Simulation summary

A H(i) center in Ba2Nb2O7 (space group Cmc21, orthorhombic) was studied in DD-RSH-CAM, where its transition level ε(+1/0) measured from the VBM equals 4.29 eV, its donor ionization energy (+1/0) equals 1.16 eV, its acceptor ionization energy (0/−1) equals 4.80 eV and its transition level ε(0/−1) measured down from the CBM equals 0.65 eV. Ti(Zr)–O(i) in baddeleyite (zirconium oxide) was studied in HSE06 hybrid DFT (remark: the host may rearrange around Ti_Zr–O_i(-3)), where its spin magnetic moment in the -3 charge state equals 1 Bohr magnetons.